## Fe (Fm3̄m), (111) surface, slab thickness = 11.8 Å
PBEsol+DMFT results
electronic specific heat coefficient Cel/T: 10.72 mJ/(mol K²)

## Pt9Ga2Sb (P4/mmm)
DFT (r2SCAN) results
E above hull: 28 meV/atom
cohesive energy of the solid: 5.33 eV/atom
DOS(EF): 0.44 per eV per atom
band-structure Sommerfeld coefficient γ_band: 12.6 mJ/(mol K²)
density ρ: 18.03 g cm⁻³
SOC-corrected formation energy: -0.346 eV/atom

## ordered NiZr₀.₆₂₅Ti₀.₃₇₅ (I4/mmm)
PBEsol+DMFT results
electronic specific heat coefficient Cel/T: 7.628 mJ/(mol K²)

## gamma′-AlNi₃, (001) in-plane biaxial strain of +1.6%
PBEsol+DMFT results
electronic specific heat coefficient Cel/T: 21.796 mJ/(mol K²)
observed: unstrained AlNi3 (Cu3Au type, Pm-3m): Sommerfeld coefficient 26 mJ/(mol K²)

## ZnY₂O₄ (C2/m)
DFT (r2SCAN) results
isochoric molar heat capacity at 50 K: 23.8 J/(mol K)
isochoric molar heat capacity at 100 K: 63.0 J/(mol K)
isochoric molar heat capacity at 200 K: 115.5 J/(mol K)
isochoric molar heat capacity at 298 K: 140.7 J/(mol K)
isochoric molar heat capacity at 600 K: 164.5 J/(mol K)
isochoric molar heat capacity at 1000 K: 170.8 J/(mol K)

## Y5Sb2P (Pnma)
r2SCAN+rVV10 results
E above hull: 0.0 meV/atom
cohesive energy of the solid: 5.09 eV/atom
DOS(EF): 0.52 per eV per atom
band-structure Sommerfeld coefficient γ_band: 9.92 mJ/(mol K²)
density ρ: 5.71 g cm⁻³
SOC-corrected formation energy: -1.233 eV/atom

## NbTaSi (Fmmm)
PBEsol+DMFT results
electronic specific heat coefficient Cel/T: 3.870 mJ/(mol K²)

## MgTiFe4 (F-43m), +1% uniaxial strain along [111], other dimensions held
PBEsol+DMFT results
electronic specific heat coefficient Cel/T: 68.10 mJ/(mol K²)

## TcAl6 (Cmcm)
DFT (r2SCAN) results
E above hull: 14 meV/atom
cohesive energy of the solid: 4.25 eV/atom
DOS(EF): 0.22 per eV per atom
band-structure Sommerfeld coefficient γ_band: 3.57 mJ/(mol K²)
density ρ: 3.88 g cm⁻³
observed: density 3.83 g/cm³ (X-ray)

## defect chalcopyrite Ga₂ZnSe₄
DFT (r2SCAN) results
isochoric molar heat capacity at 50 K: 57.4 J/(mol K)
isochoric molar heat capacity at 100 K: 113.4 J/(mol K)
isochoric molar heat capacity at 200 K: 154.0 J/(mol K)
isochoric molar heat capacity at 298 K: 164.5 J/(mol K)
isochoric molar heat capacity at 600 K: 172.2 J/(mol K)
isochoric molar heat capacity at 1000 K: 173.6 J/(mol K)
observed: Ga2ZnSe4 (phase not stated): heat capacity 166.6 J/(mol K) (300 K, smoothed values)

## LiAlSe₂O₈ (C2)
r2SCAN, harmonic, at constant volume results
harmonic phonon specific heat Cph at 298 K using the r2SCAN functional: 205 J/(mol K)

## CuCo4GaS8 (F-43m)
DFT (r2SCAN) results
vibrational entropy S_vib at T = 50 K: 13 J/(mol K)
vibrational entropy S_vib at T = 100 K: 64 J/(mol K)
vibrational entropy S_vib at T = 200 K: 196 J/(mol K)
vibrational entropy S_vib at T = 298 K: 307 J/(mol K)
vibrational entropy S_vib at T = 600 K: 531 J/(mol K)
vibrational entropy S_vib at T = 1000 K: 704 J/(mol K)

## Sn₄Ag₃PdLa₂ (P4̄m2)
DFT (r2SCAN) results
E above hull: 60 meV/atom
cohesive energy of the solid: 3.89 eV/atom
DOS(EF): 0.43 per eV per atom
band-structure Sommerfeld coefficient γ_band: 10.1 mJ/(mol K²)
density ρ: 8.11 g cm⁻³
SOC-corrected formation energy: -0.529 eV/atom

## Y4TiSi2O9F6 (Cmcm)
DFT (r2SCAN) results
vibrational entropy S_vib at T = 50 K: 20 J/(mol K)
vibrational entropy S_vib at T = 100 K: 90 J/(mol K)
vibrational entropy S_vib at T = 200 K: 260 J/(mol K)
vibrational entropy S_vib at T = 298 K: 409 J/(mol K)
vibrational entropy S_vib at T = 600 K: 733 J/(mol K)
vibrational entropy S_vib at T = 1000 K: 997 J/(mol K)

## Zn₇Ni₅Sr (Imm2)
DFT (r2SCAN) results
E above hull: 58 meV/atom
cohesive energy of the solid: 2.92 eV/atom
DOS(EF): 0.39 per eV per atom
band-structure Sommerfeld coefficient γ_band: 11.8 mJ/(mol K²)
density ρ: 7.71 g cm⁻³

## Sr3Ag3Sn8 (C2/m)
DFT (r2SCAN) results
E above hull: 68 meV/atom
cohesive energy of the solid: 3.19 eV/atom
DOS(EF): 0.32 per eV per atom
band-structure Sommerfeld coefficient γ_band: 10.5 mJ/(mol K²)
density ρ: 6.70 g cm⁻³
SOC-corrected formation energy: -0.329 eV/atom